half-Heusler CePdBi; PBE; volume of the unit cell (Z = 4): 323.4 Å³; volume per atom: 26.95 Å³
Al7P4As3 in R3; r2SCAN; volume of the unit cell (hexagonal axes, 42 atoms): 901.2 Å³
hexagonal Mn<sub>3</sub>Fe<sub>3</sub>GeP<sub>2</sub> in P-62m, hexagonal; PBE; volume of the unit cell (Z = 1): 108.2 Å³
monoclinic manganese rhenium oxide (MnReO<sub>5</sub>) in P2<sub>1</sub>/c, monoclinic; r2SCAN; volume of the unit cell (Z = 4): 308.8 Å³